DFT results

m-HfO₂, ε_[100] = -3.6%, uniaxial by HSE => calculated energy band gap 5.72 eV [experiment: unstrained HfO2 (monoclinic, P21/c): band gap 5.7 eV]
TiVBi (I4/mmm) by r²SCAN+rVV10 => calculated energy band gap 0.00 eV